[PET-OMAD-S (machine-learned potential)] Cd3Zn3S2Te4 (space group Cm), +0.5% (001) biaxial strain: lowest zone-center optical phonon frequency (negative if imaginary) = 22.10 cm-1
[r2SCAN+U] KBaFeO3 (space group Cmce), at 300 kelvin: phonon frequency at 50% of cumulative κ_lat (grain size 100 nm) = 63 cm-1, phonon frequency at 90% of cumulative κ_lat (grain size 100 nm) = 579 cm-1
[rVV10] C4H12AuN2O6 (space group C2/c), fixed C4H12CuN2O6 cell: theoretical bandgap energy = 0.0 eV
[r2SCAN] Ca3Ga2Sn4 (space group C2/m): volume-normalized absorption cross section of a small nanosphere in water (400–700 nm) = 10 μm²/μm³, volume-normalized absorption cross section of a small nanosphere in water (700–1350 nm) = 3.7 μm²/μm³
[r2SCAN+rVV10] cubic Rb2Te(111) covered by cubic BaTe(100): work of separation per unit area = 0.311 J/m², minimum atom–atom distance between film and substrate = 3.44 Å, interface dipole = 1.28 eV
[r2SCAN] Ba7LaBi2Se4 (space group P1), middle pair: minimum La–La separation = 4.085 Å
[PBEsol] CsRbTeF6 (space group P3), +1% (0001) biaxial strain: energy difference ΔE with respect to the unstrained lattice = 0.434 meV atom⁻¹, half-trace of the in-plane stress tensor (compression negative) = 0.375 GPa
[r2SCAN+U] KBaUO4 (space group I4mm): maximum sphere-projected spin moment = 0.86 Bohr magnetons